Formula & Symmetry & Functional & no(589 nm) & Index of refraction along c at a wavelength of 589 nm \\
\hline
Rb3YF6 & I4/mmm & r2SCAN shifted to the HSE06 gap & 1.38 & 1.39 \\